When Ba2PF [R-3m] is calculated with r2SCAN, the volume of the unit cell (hexagonal axes, 12 atoms) is 348.0 Å³ and the volume per atom is 29.00 Å³. We ran MACE-MPA-0+D3(BJ) (machine-learned potential) on C6H9BrN2S2 [C2/c] and found that its cell volume is 1873 Å³, its number of atoms in the cell is 160 and its volume per atom is 11.71 Å³. We ran r2SCAN+rVV10 on SnOS [Pnma] and found that its conventional cell volume (Z = 4) is 224.6 Å³. We ran SevenNet-l3i5 (machine-learned potential) on LaAuO3 [P2_1/m] and found that its conventional cell volume is 162.6 Å³ and its number of atoms in the cell is 10. We ran r2SCAN on CrMo(PO4)2 [C2/m] and found that its volume of the unit cell is 263.0 Å³, its number of formula units Z is 2 and its volume per atom is 10.96 Å³. We ran rev-vdW-DF2 on Mo3VS3Se5 [P3m1] and found that its unit-cell volume (Z = 1) is 230.8 Å³ and its volume per atom is 19.23 Å³. We ran r2SCAN on Re5Fe [Cmmm] and found that its conventional cell volume (Z = 2) is 170.7 Å³. When Hg4S3Te [P-4m2] is calculated with vdW-DF2, the unit cell volume (8 atoms) is 258.8 Å³. We ran PBEsol on GdAsO4 [I41/amd] and found that its unit cell volume is 322.9 Å³ and its number of atoms in the cell is 24. When KRbCdSnCl6 [R3] is calculated with PET-OMAD-S (machine-learned potential), the unit cell volume (hexagonal axes) is 875.7 Å³ and the number of formula units Z is 3. When Cu2La2O2SSe [P4mm] is calculated with PBEsol, the unit cell volume (8 atoms) is 134.8 Å³ and the volume per atom is 16.85 Å³. When RuPt2 [Cmcm] is calculated with MACE-MPA-0 (machine-learned potential), the unit cell volume is 179.6 Å³ and the number of atoms in the cell is 12. When Zr3Ta2Sn3 [P63/mcm] is calculated with r2SCAN, the cell volume V (16 atoms) is 339.4 Å³. When ordered CaZr0.5Ti0.5O3 [I4/m] is calculated with PBEsol, the unit cell volume is 239.3 Å³ and the number of atoms in the cell is 20. When Gd2Co2B3C [P1] is calculated with PBEsol, the unit-cell volume is 103.5 Å³ and the number of atoms in the cell is 8. We ran r2SCAN on Sr2Zn3Al5 [P-4m2] and found that its unit cell volume (10 atoms) is 210.3 Å³. We ran r2SCAN on TeO3 [P6322] and found that its unit cell volume is 87.23 Å³ and its number of atoms in the cell is 8. When LiPd2Tl [I4/mmm] is calculated with r2SCAN, the volume of the unit cell (Z = 2) is 129.1 Å³. When ordered BaHf0.5Ti0.5RhP2 [C222] is calculated with r2SCAN, the unit-cell volume (20 atoms) is 429.8 Å³. We ran PBE on hcp Al and found that its volume of the unit cell (2 atoms) is 33.37 Å³. When RbSi2 [P-3m1] is calculated with rev-vdW-DF2, the cell volume V (3 atoms) is 80.52 Å³. We ran rSCAN on Zr6CN5 [P-31m] and found that its unit-cell volume (Z = 1) is 146.2 Å³. When Ta8CoTe [Cmcm] is calculated with r2SCAN+rVV10, the unit cell volume (40 atoms) is 731.6 Å³ and the volume per atom is 18.29 Å³. We ran rVV10 on Li2CuSb [F-43m] and found that its conventional cell volume (Z = 4) is 262.4 Å³.